Compound	Symmetry	Method	Result
orthorhombic PdBi2	Pnnm	r²SCAN	volume of the conventional unit cell (Z = 2) 160.3 Å³
orthorhombic LaRuC2	Cmcm	r²SCAN	volume of the conventional unit cell 229.4 Å³; number of atoms in the cell 16; volume per atom 14.34 Å³
orthorhombic ScHf2As	Cmcm	MACE-MPA-0 (machine-learned potential)	conventional cell volume (Z = 4) 327.2 Å³; volume per atom 20.45 Å³
La3In3Si	Imm2	r²SCAN	cell volume V 419.2 Å³; number of formula units Z 2; volume per atom 29.94 Å³
orthorhombic In4NAs3	Pmm2	vdW-DF-cx	unit cell volume 201.9 Å³; number of atoms in the cell 8
monoclinic ordered Sn0.25Ge0.75O2	P2	rigid-ion Morse (force field)	cell volume (12 atoms) 119.3 Å³
monoclinic Ba2Sc2O5	Pc	r²SCAN	conventional cell volume 580.3 Å³; number of formula units Z 4
monoclinic ordered VS0.75Se0.75Te0.5	Pm	PBE+D3(BJ)	volume of the unit cell 230.7 Å³; number of atoms in the cell 12